Simulation summary

Al$_2$Zn$_3$Pd$_2$ in C2/m, #12 was studied in vdW-DF-cx, where its volume of the conventional unit cell (14 atoms) equals 198.3 Å³.
FrLiSO3·2H2O in Cm was studied in r²SCAN, where its volume of the conventional unit cell (Z = 2) equals 313.0 Å³ and its volume per atom equals 13.04 Å³.
PdSe in P63/mmc was studied in GGA-PBEsol, where its volume of the conventional unit cell equals 71.33 Å³ and its number of atoms in the cell equals 4.
SnCr$_2$NiO$_6$ in R3, #146 was studied in rigid-ion Morse (force field), where its volume of the conventional unit cell (hexagonal axes, Z = 3) equals 314.5 Å³.
SnGeTeS in P6$_3$mc, #186 was studied in r²SCAN, where its volume of the conventional unit cell equals 228.2 Å³, its number of formula units Z equals 2 and its volume per atom equals 28.53 Å³.
GaAs in R-3m, #166 was studied in r²SCAN, where its volume of the conventional unit cell (hexagonal axes, Z = 6) equals 277.4 Å³.
Within r²SCAN, VZrB$_4$ in P6/mmm, #191 is found to have a volume of the conventional unit cell of 53.93 Å³ and a number of formula units Z of 1.
Within SOGGA, NbLaO$_4$ in P2/c, #13 is found to have a volume of the conventional unit cell (Z = 2) of 160.7 Å³.
Ga2AlPAs2 in I-4m2 was studied in TPSS, where its volume of the conventional unit cell (12 atoms) equals 267.9 Å³ and its volume per atom equals 22.33 Å³.
Within GGA-PBE, TaWGe2 in R-3m is found to have a volume of the conventional unit cell (hexagonal axes) of 211.9 Å³, a number of atoms in the cell of 12 and a volume per atom of 17.66 Å³.
Within r2SCAN+rVV10, VTaSc$_6$O$_2$ in Fm-3m, #225 is found to have a volume of the conventional unit cell (40 atoms) of 688.0 Å³ and a volume per atom of 17.20 Å³.
Ga$_7$In$_2$ in P-31m, #162 was studied in GGA-PBEsol, where its volume of the conventional unit cell equals 178.9 Å³, its number of formula units Z equals 1 and its volume per atom equals 19.88 Å³.
Within MS-B86bl, ZnAlAsS in R3m is found to have a volume of the conventional unit cell (hexagonal axes) of 261.1 Å³ and a number of formula units Z of 3.
NiAs-type SnPt was studied in rSCAN, where its volume of the conventional unit cell equals 81.26 Å³, its number of atoms in the cell equals 4 and its volume per atom equals 20.32 Å³.
NiCoFe$_{14}$ in I4/mmm, #139 was studied in GGA-PBEsol, where its volume of the conventional unit cell (Z = 2) equals 351.5 Å³.
Within r²SCAN, Hg$_2$CdMgTe$_4$ in P4mm, #99 is found to have a volume of the conventional unit cell of 228.5 Å³, a number of formula units Z of 1 and a volume per atom of 28.57 Å³.
Al$_2$InSb$_3$ in C2, #5 was studied in HSE, where its volume of the conventional unit cell (24 atoms) equals 746.3 Å³ and its volume per atom equals 31.10 Å³.
Within HSE, orthorhombic MgSiN$_2$ in Pna2$_1$, #33 is found to have a volume of the conventional unit cell of 169.1 Å³ and a number of atoms in the cell of 16.
Within r²SCAN, Mg2CoH6 in Fm-3m is found to have a volume of the conventional unit cell of 255.6 Å³ and a number of atoms in the cell of 36.
Within r²SCAN, Al$_2$MnB in Pmmm, #47 is found to have a volume of the conventional unit cell of 189.0 Å³, a number of formula units Z of 4 and a volume per atom of 11.81 Å³.
Within r2SCAN+rVV10, InEuI$_3$ in Cmcm, #63 is found to have a volume of the conventional unit cell of 818.4 Å³ and a number of formula units Z of 4.
Within GGA-PBEsol, rhombohedral ScCuO$_2$ is found to have a volume of the conventional unit cell (hexagonal axes) of 150.3 Å³, a number of atoms in the cell of 12 and a volume per atom of 12.52 Å³.
Within r2SCAN+rVV10, Rb$_2$SeHI in P2$_1$/m, #11 is found to have a volume of the conventional unit cell (10 atoms) of 362.3 Å³.
Ca3PtP2 in Pnma was studied in r²SCAN, where its volume of the conventional unit cell equals 544.3 Å³ and its number of formula units Z equals 4.
Within GGA-PBEsol, V$_2$TaZrGeSi in Pm, #6 is found to have a volume of the conventional unit cell (12 atoms) of 183.8 Å³ and a volume per atom of 15.32 Å³.
Within r²SCAN, InLuFr$_2$I$_6$ in Fm-3m, #225 is found to have a volume of the conventional unit cell of 1989 Å³ and a number of atoms in the cell of 40.
HfYGe$_2$N$_5$ in Pnma, #62 was studied in r²SCAN, where its volume of the conventional unit cell (36 atoms) equals 508.7 Å³ and its volume per atom equals 14.13 Å³.
Within HSE, MgSr$_2$BaTe$_4$ in Imma, #74 is found to have a volume of the conventional unit cell of 1164 Å³ and a number of formula units Z of 4.
Within SevenNet-0+D3(BJ) (machine-learned potential), Cu$_2$Cs$_2$Cl$_3$Br$_3$ in Cm, #8 is found to have a volume of the conventional unit cell (20 atoms) of 554.8 Å³.
Within GGA-PBEsol, tetragonal rutile VO$_2$ is found to have a volume of the conventional unit cell of 58.05 Å³ and a number of atoms in the cell of 6.
Within GGA-PBEsol, ScPd2Sn in P63/mmc is found to have a volume of the conventional unit cell (Z = 2) of 145.2 Å³.
Pd$_5$PtGeSi$_2$ in Amm2, #38 was studied in r²SCAN, where its volume of the conventional unit cell equals 263.6 Å³ and its number of atoms in the cell equals 18.